Computed values

Crystal, Space group, Functional, Result
orthorhombic AgMg2InS4, Pmn21, r²SCAN+rVV10, unit-cell volume (16 atoms) 374.1 Å³
orthorhombic ZrNb3C2N2, Pmmm, PBEsol, volume of the conventional unit cell (8 atoms) 88.64 Å³